DFT results

formula & space group & system & functional & result \\
\hline
WTa3S7Te & Pm & - & r²SCAN+rVV10 & near-Fermi-level density of states (DOS, window half-width ≈ 0.4 eV) 0.494 states/eV per atom \\
potassium sodium hafnium telluride (K2Na2HfTe4) & C222 & - & rev-vdW-DF2 & calculated minimum direct band gap 1.773 eV \\
strontium germanide (SrGe) & Cmcm & - & r2SCAN & interband ε2 at 3 eV 12; interband ε2 at 5 eV 6.3 \\
C8H6O4 & P-1 & - & r²SCAN+rVV10 & effective mass of holes at 5° to the c-axis 3.1 mₑ; hole eff. mass (14° from a) 20 mₑ; effective mass of holes at 7° to the ac-plane normal 27 mₑ \\
strontium yttrium iridium oxide (SrYIrO6) & P-31c & - & r2SCAN & bulk modulus B 84 GPa \\
Mg-Sn-Bi compound Mg5Sn4Bi & P4/mmm & - & r2SCAN & atomic volume 24.1 A^3/atom \\
Ba-Ca-Ag compound Ba3Ca3Ag4 & Amm2 & - & r2SCAN & real part of the dielectric function at 633 nm -7.4; absorptive part ε2 of the complex permittivity for 633 nm light 8.1 \\
Na3UI2Br6 & C2/m & - & r²SCAN+U & Vzz at the I nucleus 8.79 ×10²¹ V/m²; quadrupole asymmetry parameter for iodine 0.67; I quadrupolar coupling constant CQ (absolute value) 146 MHz; highest zero-field quadrupole resonance frequency of the I nuclei 40.9 MHz \\
HfTiZn2 & P4/mmm & - & r2SCAN & 450 nm reflectance 49 %; 550 nm reflectance 49 %; 633 nm reflectance 53 %; 650 nm reflectance 53 % \\
copper cobalt vanadium oxide (CuCoV4O12) & P1 & - & r²SCAN+U & F_vib including zero-point energy at 50 K 73 meV per atom; F_vib including zero-point energy at 100 K 71 meV per atom; F_vib including zero-point energy at 200 K 61 meV per atom; F_vib including zero-point energy at 298 K 44 meV per atom; F_vib including zero-point energy at 600 K -44 meV per atom; F_vib including zero-point energy at 1000 K -214 meV per atom \\
Cu4O(PO4)2 & P-1 & neutral O vacancy, site 2i at 0.2 0.78 0.8, O-rich & r2SCAN & defect formation energy without geometry optimisation 3.27 eV; net moment change 0.0 μB \\
potassium scandium bismuth selenide (K2Sc2Bi2Se) & I4/mmm & - & r²SCAN+rVV10 & Sc 3d PDOS at EF (states/eV/Sc atom) 0.18; Bi 6s PDOS at EF (states/eV/Bi atom) 0.007; Bi 6p PDOS at EF (states/eV/Bi atom) 0.38; Se 4p PDOS at EF (states/eV/Se atom) 0.058 \\